First-principles data

Formula & Space group & Theory & Result \\
\hline
cubic Sr₄Po₃S & Pm-3m & MGGAC & mean electron mass 0.36 m_e \\
beta-niobium subnitride & P-31m & DFT (r2SCAN) & field gradient Vzz (Nb) -3.93 ×10²¹ V/m²; field gradient's asymmetry (Nb) 0.43; quadrupole coupling size (Nb) 30.4 MHz; highest NQR line (Nb) 4.99 MHz \\
monoclinic Ni₅O₈ & C2/m & r²SCAN+U & elastic constant (C46) 1.5 GPa \\
trigonal GaSiSe₃ & P-31m & r²SCAN+rVV10 shifted to the HSE06 gap & refractive index at 589 nm (across c) 3.68; refractive index at 589 nm (along c) 3.02 \\